Pd2CoNiSb8 (space group No. 2), (001) biaxial strain, ε = +1.5% | r²SCAN | maximum distance from Sb to its first-shell neighbors: 2.864 angstrom | strain perpendicular to the (001) plane: -1.129 %